Simulation summary

[r2SCAN+rVV10 with HSE06 band edges] RbTbS2 (10-14) grown on Nb2O5 (100) (remark: 4f levels left out): band offset VBM(RbTbS2) − VBM(Nb2O5) = 2.69 eV, band offset CBM(RbTbS2) − CBM(Nb2O5) = 1.71 eV
[r2SCAN+rVV10 with HSE06 band edges] YScO3 (001) grown on Si (110), lattice match 2: band offset VBM(YScO3) − VBM(Si) = -3.02 eV, band offset CBM(YScO3) − CBM(Si) = 2.17 eV
[r2SCAN+rVV10 with HSE06 band edges] MgTiO3 (01-12) grown on Bi2MoO6 (120): band offset VBM(MgTiO3) − VBM(Bi2MoO6) = -0.46 eV, band offset CBM(MgTiO3) − CBM(Bi2MoO6) = 1.76 eV
[r2SCAN+rVV10 with HSE06 band edges] Fd-3m La2Zr2O7(110) on P42/mnm TiO2(100): band offset VBM(La2Zr2O7) − VBM(TiO2) = -0.148 eV, band offset CBM(La2Zr2O7) − CBM(TiO2) = 2.02 eV
[r2SCAN+rVV10 with HSE06 band edges] rhombohedral InSe (0001) grown on BeS (111)B: band offset VBM(InSe) − VBM(BeS) = 0.109 eV, band offset CBM(InSe) − CBM(BeS) = -2.85 eV
[r2SCAN+rVV10 with HSE06 band edges] cubic ZnS (110) grown on NaMgF3 (001): band offset VBM(ZnS) − VBM(NaMgF3) = 4.64 eV, band offset CBM(ZnS) − CBM(NaMgF3) = -1.57 eV
[r2SCAN+rVV10 with HSE06 band edges] CaNb2O4 (010) grown on MnTiO3 (01-12): band offset VBM(CaNb2O4) − VBM(MnTiO3) = 2.74 eV, band offset CBM(CaNb2O4) − CBM(MnTiO3) = 1.48 eV
[r2SCAN+rVV10 with HSE06 band edges] P63/mmc MoSe2(0001) on P63/mmc WSe2(0001), fit 2: band offset VBM(MoSe2) − VBM(WSe2) = -0.235 eV, band offset CBM(MoSe2) − CBM(WSe2) = -0.250 eV [experimental value: the interface of WSe2 with MoSe2: valence band offset = 0.3 eV (WSe2's edge is the higher, approximate value, stacked monolayer heterobilayer)]
[r2SCAN+rVV10 with HSE06 band edges] Pna21 MgSiN2(100) on P42/mnm SnO2(100): band offset VBM(MgSiN2) − VBM(SnO2) = 1.20 eV, band offset CBM(MgSiN2) − CBM(SnO2) = 3.93 eV
[r2SCAN+rVV10 with HSE06 band edges] InP (110) grown on BaSiO3 (001): band offset VBM(InP) − VBM(BaSiO3) = 2.22 eV, band offset CBM(InP) − CBM(BaSiO3) = -2.85 eV
[r2SCAN+rVV10 with HSE06 band edges] BiOF (001) grown on PbS (100): band offset VBM(BiOF) − VBM(PbS) = -3.23 eV, band offset CBM(BiOF) − CBM(PbS) = 0.533 eV
[r2SCAN+rVV10 with HSE06 band edges] AlInP2 (100) [zincblende (110)] grown on Ag2SiS3 (001): band offset VBM(AlInP2) − VBM(Ag2SiS3) = 0.483 eV, band offset CBM(AlInP2) − CBM(Ag2SiS3) = 0.162 eV
[r2SCAN+rVV10 with HSE06 band edges] XeF2 (101) grown on ZnGa2Se4 (001): band offset VBM(XeF2) − VBM(ZnGa2Se4) = -2.36 eV, band offset CBM(XeF2) − CBM(ZnGa2Se4) = -0.91 eV
[r2SCAN+rVV10 with HSE06 band edges] RbTbSe2 (10-11) grown on Si (100) (remark: 4f levels left out): band offset VBM(RbTbSe2) − VBM(Si) = -1.09 eV, band offset CBM(RbTbSe2) − CBM(Si) = 0.332 eV
[r2SCAN+rVV10 with HSE06 band edges] Ge2Sb2Te5 (0001) grown on SrZn2As2 (0001): band offset VBM(Ge2Sb2Te5) − VBM(SrZn2As2) = -0.48 eV, band offset CBM(Ge2Sb2Te5) − CBM(SrZn2As2) = -1.23 eV
[r2SCAN+rVV10 with HSE06 band edges] Pnma LaYO3(100) on P4/nmm PbBrF(001): band offset VBM(LaYO3) − VBM(PbBrF) = -0.410 eV, band offset CBM(LaYO3) − CBM(PbBrF) = 2.68 eV